Simulation summary

[DFT-r2SCAN] Sr8PtSi2O14 (C2, monoclinic): shear modulus = 41 GPa, Young's modulus = 107 GPa
[PBEsol+SOC] MnAu2 (I4/mmm): density of states within about 0.2 eV of the Fermi level = 0.329 states/eV per atom, largest spin moment on one atom = 3.830 μB, largest orbital moment on one atom, in size = 0.015 μB; vs measured: ordered moment = 3.04 μB (tetragonal, for Mn, 290 K)
[DFT-HSE06] Ag7PdF12 (R-3): calculated gap of one spin = 1.66 eV
[r2SCAN with HSE06 band edges] AgBS2 (R3c, rhombohedral), silver self-interstitial (remark: further charges may be stable): zero phonon line (hole capture at charge -1) = 1.97 eV, relaxation energy (hole capture at charge -1) = 0.37 eV, emission peak if radiative (hole capture at charge -1) = 1.60 eV, emission width at 300 K (hole capture at charge -1) = 0.34 eV
[r2SCAN+rVV10] příbramite (CuSbSe2) (Pnma, orthorhombic), calculated at 300 K: median speed (heat carriers along the worst direction) = 1.3 km/s, median lifetime (heat carriers along the worst direction) = 35 ps
[r2SCAN+rVV10] Ag5PTe2Se4 (Amm2, orthorhombic): absorption of a small sphere in water (400 to 700 nm) = 11 μm²/μm³, absorption of a small sphere in water (700 to 1350 nm) = 3.4 μm²/μm³
[DFT-r2SCAN] RaCuO2 (Cmcm, orthorhombic): mean electron mass = 2.70 m_e
[DFT-r2SCAN] SrNi4C2 (Cmmm, orthorhombic): resistivity times mean free path along worst axis = 39.7 ×10⁻¹⁶ Ω m²
[DFT-r2SCAN] NiPt2Ag (R3m, rhombohedral): net moment = 0.35 μB/atom
[DFT-r2SCAN] Mg2InN (R-3m): energy of formation = -0.57 eV/atom
[r2SCAN+SOC] In2CrF6 (P-1): magnetic anisotropy constant = 0.47 MJ/m³, magnetic anisotropy energy = 0.40 meV per magnetic atom
[r2SCAN+U] Cs4Mn3F10 (I4/mmm, tetragonal): mean Bader basin volume (Cs) = 31.5 Å³, mean Bader basin volume (Mn) = 10.1 Å³, mean Bader basin volume (F) = 14.5 Å³